DFT results

LuInSe2 (R-3m) was studied in PET-OMat-S (machine-learned potential), where its ΔEf equals -1.28 eV/atom. Within Boltzmann equation in r2SCAN, with Be's mass set to 22.2, wurtzite BeSe (P6₃mc, hexagonal) (temperature: 300, mass of: Be, mass: 22.2) is found to have a relative coherence contribution to the lattice thermal conductivity at room temperature (BTE, r2SCAN, one element's mass changed) of 0.06 %, a four-phonon scattering fraction for heat-carrying modes at room temperature from the Boltzmann transport equation with r2SCAN and an altered atomic mass for one element of 6.1 %, a κ-weighted median phonon MFP at room temperature with mass substitution on one element (Boltzmann transport, r2SCAN meta-GGA) of 154.4 nm, a lattice thermal conductivity along the a axis at room temperature from the Boltzmann transport equation in r2SCAN with the atomic mass of one element changed of 53.23 W m⁻¹ K⁻¹, a κl,b (300 K, BTE, r2SCAN, mass substitution on one element) of 53.23 W m⁻¹ K⁻¹ and a lattice thermal conductivity along the c axis at room temperature (BTE, r2SCAN, one element's mass modified) of 51.43 W m⁻¹ K⁻¹.